Crystal & Symmetry & Method & Result \\
\hline
Ca2PtCu & P21/m & r2SCAN & energy above hull 9 meV/atom; cohesive energy 4.06 eV/atom; states at Fermi level 0.33 per eV per atom; unenhanced Sommerfeld coefficient 3.12 mJ/(mol K²); density 6.09 g/cm³; formation energy with spin-orbit coupling -0.595 eV/atom \\
Ir$_3$GdRa$_4$O$_{12}$ & No. 166 & r2SCAN & energy above hull 0.0 meV/atom; cohesive energy 5.43 eV/atom; states at Fermi level 0.35 per eV per atom; unenhanced Sommerfeld coefficient 16.6 mJ/(mol K²); density 9.91 g/cm³; formation energy with spin-orbit coupling -2.181 eV/atom \\
W$_3$Y$_2$Si$_4$ & No. 14 & r2SCAN & energy above hull 0.0 meV/atom; cohesive energy 6.19 eV/atom; states at Fermi level 0.27 per eV per atom; unenhanced Sommerfeld coefficient 5.67 mJ/(mol K²); density 9.32 g/cm³; formation energy with spin-orbit coupling -0.525 eV/atom \\
Cd$_2$Cs & No. 74 & r2SCAN & energy above hull 59 meV/atom; cohesive energy 0.97 eV/atom; states at Fermi level 0.67 per eV per atom; unenhanced Sommerfeld coefficient 4.71 mJ/(mol K²); density 5.33 g/cm³ \\
Sc3Au5 & P4/mmm & r2SCAN & energy above hull 9 meV/atom; cohesive energy 4.51 eV/atom; states at Fermi level 0.45 per eV per atom; unenhanced Sommerfeld coefficient 8.40 mJ/(mol K²); density 12.5 g/cm³; formation energy with spin-orbit coupling -0.884 eV/atom \\
Zn$_4$TaTi & No. 47 & r2SCAN & energy above hull 104 meV/atom; cohesive energy 3.21 eV/atom; states at Fermi level 0.48 per eV per atom; unenhanced Sommerfeld coefficient 6.72 mJ/(mol K²); density 9.06 g/cm³; formation energy with spin-orbit coupling -0.122 eV/atom \\
RuTiRhO$_6$ & No. 163 & r2SCAN & energy above hull 76 meV/atom; cohesive energy 5.49 eV/atom; states at Fermi level 0.02 per eV per atom; unenhanced Sommerfeld coefficient 0.45 mJ/(mol K²); density 6.29 g/cm³ \\
BiSc$_7$P$_5$ & No. 63 & r2SCAN & energy above hull 0.0 meV/atom; cohesive energy 5.13 eV/atom; states at Fermi level 0.30 per eV per atom; unenhanced Sommerfeld coefficient 9.2 mJ/(mol K²); density 4.23 g/cm³; formation energy with spin-orbit coupling -1.478 eV/atom \\
HfRu4Al3 & Pmmm & r2SCAN & energy above hull 18 meV/atom; cohesive energy 6.03 eV/atom; states at Fermi level 0.73 per eV per atom; unenhanced Sommerfeld coefficient 13.76 mJ/(mol K²); density 9.69 g/cm³; formation energy with spin-orbit coupling -0.743 eV/atom \\
Sc4IrZn3 & P4/mmm & r2SCAN & energy above hull 18 meV/atom; cohesive energy 4.05 eV/atom; states at Fermi level 0.65 per eV per atom; unenhanced Sommerfeld coefficient 12.24 mJ/(mol K²); density 6.58 g/cm³; formation energy with spin-orbit coupling -0.588 eV/atom \\
Ag$_8$Mg$_3$ & No. 12 & r2SCAN & energy above hull 3 meV/atom; cohesive energy 2.69 eV/atom; states at Fermi level 0.28 per eV per atom; unenhanced Sommerfeld coefficient 7.3 mJ/(mol K²); density 8.08 g/cm³ \\
Rh$_5$GeSi$_2$ & No. 55 & r2SCAN & energy above hull 60 meV/atom; cohesive energy 5.70 eV/atom; states at Fermi level 0.53 per eV per atom; unenhanced Sommerfeld coefficient 10.00 mJ/(mol K²); density 9.80 g/cm³ \\